DFT results

crystal	symmetry	method	result
YAlN2	R-3m	MACE-MPA-0 (machine-learned potential)	cell volume V (hexagonal axes, Z = 3) 137.7 Å³; volume per atom 11.47 Å³
YAg3PdO4	Cmce	r²SCAN	cell volume V (Z = 8) 1050 Å³